DFT results

Q: What does r2SCAN+rVV10 shifted to the HSE06 gap give for PaLiI$_6$ [#5]?
A: The refractive index at 589 nm for light polarized at 9° to a is 2.35, the n (E ∥ b, λ = 589 nm) is 2.39 and the index of refraction at 589 nm almost perpendicular to the ab-plane is 2.39.

Task: estimate the r2SCAN+rVV10 result for CaKAt$_3$ [#63].
Answer: energy above hull (E$_{hull}$) 3 meV atom⁻¹, D$_{calc}$ 5.53 g/cm^3 and energy of formation including the spin-orbit interaction -1.408 eV per atom

Q: What does r²SCAN give for Nb2VFe [P4/mmm]?
A: The density of states at the Fermi energy is 0.88 per eV per atom.

Q: What does r²SCAN give for RhMgAsO$_6$ [#163]?
A: The compression modulus is 145 GPa.

Q: What does r²SCAN give for Ca5Pt2Sb [I4/mcm]?
A: The modulus of rigidity (G) is 21.3 GPa, the modulus of elasticity is 54.8 GPa, the Poisson ratio is 0.29, the D$_{calc}$ is 5.37 g/cm^3, the bulk modulus (K) is 41.6 GPa and the universal anisotropy is 0.52.

Task: estimate the r²SCAN result for Pt$_2$SrP$_2$ [#129].
Answer: imaginary dielectric function ε$_2$ (interband only) at 0.5 eV 32, imaginary dielectric function ε$_2$ (interband only) at 0.75 eV 23, imaginary dielectric function ε$_2$ (interband only) at 1 eV 18, imaginary dielectric function ε$_2$ (interband only) at 1.25 eV 24, imaginary dielectric function ε$_2$ (interband only) at 1.5 eV 19 and imaginary dielectric function ε$_2$ (interband only) at 2 eV 11

Task: estimate the GGA-PBEsol result for dicobalt boride [#140].
Answer: plasma frequency of the majority-spin carriers 3.8 eV, majority-spin density of states at the Fermi level 0.26 per eV per atom, electron-phonon coupling strength in the majority-spin channel 0.23, majority-spin transport electron-phonon coupling constant 0.25, spin-resolved plasma frequency (minority channel) 2.7 eV and Fermi-level DOS of minority-spin electrons 0.78 per eV per atom

Task: estimate the r2SCAN with HSE06 band edges result for nitrogen on the gallium site in gallium(III) nitride.
Answer: emission FWHM at 300 K for hole capture in charge state 0 0.45 eV

Task: estimate the r2SCAN+rVV10 result for Au$_3$Ce$_3$Sb$_4$ [#220].
Answer: magnetisation μ$_{0M}$ 0.045 T

Task: estimate the r2SCAN + spin-orbit coupling result for V2Co3Al [Cmmm].
Answer: net spin magnetization 0.66 T

Q: What does r²SCAN give for NaRuP$_2$O$_8$ [#148]?
A: The sodium electric field gradient (V$_{zz}$) is 0.96 ×10²¹ V/m², the Na-site field-gradient asymmetry parameter is 0.04, the magnitude of e²qQ/h at the Na site is 2.41 MHz, the highest ν$_{NQR}$(Na) is 1.20 MHz, the ruthenium electric field gradient (V$_{zz}$) is -1.97 ×10²¹ V/m² and the Ru-site field-gradient asymmetry parameter is 0.38.

Q: What does optB86b-vdW+U give for 1T-PtS2 [P-3m1]?
A: The theoretical largest energy gap near the Fermi level is 0.590 eV and the theoretical HOMO-LUMO gap is 0.590 eV.
As measured, PtS2 (P-3m1) has a band gap of 0.95 eV (layer-type structure).

Q: What does HSE give for NbRuCa$_2$O$_6$ [#14]?
A: The theoretical energy band gap is 1.5 eV.

Q: What does AM05+U give for SnNiCu$_2$O$_4$ [#10] (↑↓↑↓ spin order)?
A: The total magnetic moment per atom is 0.0 μB per atom.

Task: estimate the r²SCAN result for the (100) surface of MnCo2Ga3 [P4/mmm] (ending in half a plane of MnCo2 over 3 Ga).
Answer: workfunction 4.2 eV

Q: What does r2SCAN+U give for huntite-type samarium ferroborate?
A: The iron electric field gradient (V$_{zz}$) is -1.60 ×10²¹ V/m² and the Fe-site field-gradient asymmetry parameter is 0.03.

Task: estimate the PET-OMat-S (machine-learned potential) result for A15 SnMo$_3$ [#223].
Answer: lowest zone-center optical phonon frequency (negative if imaginary) 107.2 cm^-1

Task: estimate the r2SCAN+U result for Fe$_6$CaO$_{10}$ [#2].
Answer: noncollinear (NCL) energy gain ΔE vs. the lowest collinear (CL) state 3.4 meV per magnetic atom, energy lowering due to spin noncollinearity with the structure frozen 4.2 meV per magnetic atom, E(trial's own order) − E(lowest order found, collinear or not) 6.3 meV per magnetic atom and ΔE = E(FM) − E(lowest order, noncollinear included) 219 meV per magnetic atom

Task: estimate the r²SCAN result for Au$_4$CuPd$_4$ [#139].
Answer: density of states at the Fermi energy 0.53 per eV per atom

Task: estimate the r²SCAN result for the (041) face of In$_2$CuCa [#63].
Answer: workfunction 3.6 eV

Task: estimate the r2SCAN+U result for monoclinic F8MnY2 [C2/m, #12].
Answer: mean-field ordering temperature 6.9 K, T$_{CW}$ -7.1 K, width of the magnon spectrum 0.71 meV and spin-wave velocity along the fastest direction 0.39 km s⁻¹

Q: What does r²SCAN give for NaMnTiS4 [P2/m]?
A: The sodium electric field gradient (V$_{zz}$) is -0.73 ×10²¹ V/m², the Na-site field-gradient asymmetry parameter is 0.35, the magnitude of e²qQ/h at the Na site is 1.83 MHz, the highest ν$_{NQR}$(Na) is 0.934 MHz, the manganese electric field gradient (V$_{zz}$) is 1.68 ×10²¹ V/m² and the Mn-site field-gradient asymmetry parameter is 0.26.

Q: What does HSE give for Ru on Ti's site in amorphous TiO2 (remark: this method missed its lab check; a learned potential made the glass)?
A: The standard deviation of the site distribution of vertical levels for the +1 to +2 transition, referenced to the valence band top is 0.32 eV, the standard deviation of the site distribution of vertical levels for the +1 to 0 transition, referenced to the valence band top is 0.27 eV, the standard deviation of the site distribution of vertical levels for the 0 to +1 transition, referenced to the valence band top is 0.20 eV, the standard deviation of the site distribution of vertical levels for the 0 to -1 transition, referenced to the valence band top is 0.23 eV and the standard deviation of the site distribution of vertical levels for the -1 to 0 transition, referenced to the valence band top is 0.08 eV.

Q: What does r²SCAN give for MgBa$_3$Si$_2$ [#72]?
A: The m$_h$* along c is 0.51 mₑ, the hole eff. mass (a direction) is 0.77 mₑ and the hole effective mass along b is 2.4 mₑ.

Task: estimate the GGA-PBEsol result for MoSi2-type PdZr$_2$.
Answer: lowest zone-center optical phonon frequency (negative if imaginary) 120.8 cm^-1

Task: estimate the HSE06+D3(BJ) result for zirconium(IV) sulfide [#166].
Answer: theoretical smallest direct gap 2.430 eV

Q: What does r²SCAN give for Ir2InSi [P2/m]?
A: The heat of formation is -0.4 eV per atom.

Q: What does HSE give for Al$_3$O$_7$P [#157]?
A: The theoretical lowest direct bandgap is 7.15 eV.

Task: estimate the HSE06 + spin-orbit coupling result for electrons in AgCd2GaO4 [I-42m].
Answer: S (300 K, doping 1e+18 cm⁻³) -299 uV/K, S (300 K, doping 1e+19 cm⁻³) -127 uV/K and S (300 K, doping 1e+20 cm⁻³) -33 uV/K

Task: estimate the r2SCAN+rVV10 result for a disordered solid solution of InGaSe (In fraction 0.104) [#194].
Answer: heat of formation -0.7 eV per atom

Q: What does r²SCAN give for half-Heusler CoNbGe?
A: The compression modulus is 195 GPa.

Task: estimate the r²SCAN result for the (10$\bar{1}$4) face of TiMgN$_2$ [#166] (outermost layer TiMgN2, subsurface TiMgN2, from the bulk band edges).
Answer: valence band maximum below the vacuum level 4.2 eV